Computed values

When monoclinic Li2Fe(HPO4)(PO4) (No. 4) is calculated with r2SCAN+U, the electron mass (along a) is 35 m_e.